Calculated properties

GGA-PBEsol gives WMn [Pm-3m] (remark: not the ground state) a unit-cell volume (Z = 1) of 26.22 Å³.

rMS-RPBEl gives YNi2P2 [P4/nmm] a cell volume V (10 atoms) of 142.2 Å³.

EAM (force field) predicts that L11 PtAg has a unit-cell volume (hexagonal axes) of 91.87 Å³ and a number of atoms in the cell of 6.

GGA-PBE predicts that ZrGa3 [I4/mmm] has a unit cell volume (Z = 2) of 142.4 Å³.

PET-OMat-S (machine-learned potential) predicts that Ag2Hg4InGaSe8 [Pm] has a unit cell volume of 464.9 Å³ and a number of formula units Z of 1.

B1WC gives BeCu2GeSe2S2 [C2] a conventional cell volume of 291.4 Å³ and a number of formula units Z of 2.

SevenNet-0 (machine-learned potential) predicts that InAlSb2 [P-4m2] has a cell volume of 133.3 Å³, a number of formula units Z of 1 and a volume per atom of 33.34 Å³.

rVV10 gives CdAt2 [P42/nmc] a unit cell volume of 265.1 Å³ and a number of atoms in the cell of 6.

mBEEF predicts that CdHgS2 [R3m] has a volume of the unit cell (hexagonal axes) of 312.1 Å³, a number of formula units Z of 3 and a volume per atom of 26.01 Å³.

r²SCAN+rVV10 predicts that YNi2Ge2 [P4/nmm] has a cell volume of 155.9 Å³ and a number of atoms in the cell of 10.

r²SCAN+rVV10 predicts that KBeSb [P63/mmc] has a unit cell volume (Z = 2) of 163.4 Å³.

GGA-PBEsol gives Mg2Ni2Ga3 [C2/m] a unit cell volume of 211.8 Å³ and a number of atoms in the cell of 14.